Computed values

When antisite sodium on the mercury sublattice in rhombohedral Na4HgP2 (R-3m) is calculated with r2SCAN+rVV10 with HSE06 band edges (remark: further charges may be stable), the emission width at 300 K (electron capture at charge 0) is 0.30 eV.
We ran r2SCAN with HSE06 band edges on Al on Zr's site in Ca2ZrO4 (Pbam) and found that its emission width at 300 K (electron capture at charge 0) is 0.76 eV.
We ran r2SCAN with HSE06 band edges on a scandium-for-hafnium substitution in t-HfO2 and found that its emission width at 300 K (electron capture at charge 0) is 0.77 eV.
When Gd on In's site in InAsS3 (Cmc21) is calculated with r2SCAN+rVV10 with HSE06 band edges, the emission width at 300 K (hole capture at charge -2) is 0.42 eV.